Task: estimate the r2SCAN+rVV10 with HSE06 band edges result for a Ca-on-Y antisite in LiCaYBr6 (P-31c, no. 163) (in the growth that favours it most) (remark: further charges may be stable).
Answer: E_form at the VBM (q = +1) 1.98 eV, E_form at the VBM (q = 0) 1.55 eV and E_form at the VBM (q = -1) 2.91 eV

Q: What does DFT-HSE06 give for K3LuBrCl5 (P1, no. 1) (on the lattice of Rb3LuBrCl5)?
A: The calculated E_g is 5.91 eV.

Q: What does r2SCAN+rVV10 give for TlScTe2 (R-3m, no. 166) (remark: may be too low, without LO-TO splitting)?
A: The phonon cut-off frequency ν_max is 251 cm⁻¹.

Task: estimate the DFT-r2SCAN result for YZrCu4 (P4/mmm, no. 123).
Answer: magnetic moment 0.00 Bohr magnetons per atom

Q: What does DFT-PBEsol give for L12 Fe3Ge (+1.6% biaxial strain in the (001) plane)?
A: The lowest optical phonon frequency at Γ (imaginary shown as negative) is 166.2 cm⁻¹.

Q: What does r2SCAN+U give for the (010) surface of K4Fe2O5 (P21/c) (ending in O over O and KFe, from the bulk band edges)?
A: The conduction band minimum below the vacuum level is 0.65 eV.

Q: What does DFT-r2SCAN give for B2 NiGa?
A: The B_0 is 178 GPa.

Q: What does r2SCAN+U+rVV10 give for RbCrI3 (110) (C2/c, no. 15) (RbI-terminated, with Rb beneath)?
A: The displacement of surface rubidium atoms away from the middle of the slab is -0.43 Å and the displacement of surface iodine atoms away from the middle of the slab is 0.04 Å.

Task: estimate the r2SCAN+U result for LiCuO2 (C2/m, no. 12).
Answer: Raman shift of the strongest line above 50 cm⁻¹ 620 cm⁻¹, scattering efficiency S of the strongest band at Raman shifts above 50 cm⁻¹ 11534.9 10⁻⁹ per cm and steradian, total Raman efficiency S_tot for shifts above 50 cm⁻¹ without LO lines 14056.7 10⁻⁹ per cm and steradian, area of the most intense Raman band as a percentage of the total spectral area 82 % and ω_max(Γ) without LO-TO splitting 668 cm⁻¹

Task: estimate the DFT-r2SCAN result for Hf4Cd4InB6 (P3m1).
Answer: ΔE_f -0.65 eV atom⁻¹

Q: What does HSE06+D3(BJ) give for BaS2O6 (R3, no. 146) (on the lattice of CaS2O6)?
A: The lowest optical phonon frequency at Γ (imaginary shown as negative) is 47.59 cm⁻¹.

Q: What does DFT-r2SCAN give for the (110) surface of NdCu4Al8 (I4/mmm) (ending in half a plane of NdCu2 over 2 Al)?
A: The displacement of surface copper atoms away from the middle of the slab is -0.36 Å and the displacement of surface neodymium atoms away from the middle of the slab is -0.07 Å.